Simulation summary

Within r²SCAN+U+rVV10, Fe2ScCl8 (Cm) is found to have a Weiss temperature θ_W of -2.4 K.
Sc6Cu2Al (Immm) was studied in DFT-r2SCAN, where its Weiss temperature θ_W equals 8.7 K.
NH4Fe(SO4)2·2H2O (P1) was studied in r²SCAN+U+rVV10, where its Weiss temperature θ_W equals -1.5 K.
CsCrP2O2Se5 (P1) was studied in r²SCAN+rVV10, where its Weiss temperature θ_W equals 18 K.